Zr-Ni-In compound Zr2Ni2In (P4/mbm) by r2SCAN => volume 17 Å³ per atom
actinium plutonium nitride AcPuN3 (C2/m) by r2SCAN => electron mass (at 4° from c) 2.6 m_e, electron mass (along b) 5.4 m_e, electron mass (at 4° from the normal to the bc plane) 5.5 m_e
barium strontium scandium oxide Ba2SrSc2O6 (I4/mmm) by r2SCAN => rms displacement at 298 K (O, c) 0.105 Å, rms displacement at 298 K (O, perpendicular to c) 0.094 Å
Ni2V4O9 (Cc) by r²SCAN+U => elastic constant (C44) 90.4 GPa, elastic constant (C55) 89.3 GPa, elastic constant (C66) 86.4 GPa, elastic constant (C15) 1.0 GPa, elastic constant (C25) -0.3 GPa, elastic constant (C35) 4.8 GPa
hafnium zirconium selenide Hf4ZrSe10 (C2/m), 2D form, 2 layers by CHGNet 0.3.0+D3(BJ) (machine-learned potential) => cleavage energy 0.4 J/m²
silver palladium gallium fluoride AgPdGaF6 (P42nm) by r²SCAN shifted to the HSE06 gap => refractive index at long wavelengths 1.68, electronic permittivity 2.84, refractive index at 589 nm 1.80, birefringence at long wavelengths 0.036, birefringence at 589 nm 0.052, onset of direct absorption at 1 per μm 2.65 eV
TiAu8Al2 (C2/m) by r2SCAN => sizes of spin moments (with spin-orbit coupling, Ti) 0.59 μB
Sc-Rh-In-Ga compound Sc4RhInGa2 (R-3m) by r2SCAN => states at the Fermi level per eV per atom of its element (Sc 3d) 0.48, states at the Fermi level per eV per atom of its element (Rh 4d) 0.62, states at the Fermi level per eV per atom of its element (In 5s) 0.027, states at the Fermi level per eV per atom of its element (In 5p) 0.19, states at the Fermi level per eV per atom of its element (Ga 4s) 0.045, states at the Fermi level per eV per atom of its element (Ga 4p) 0.25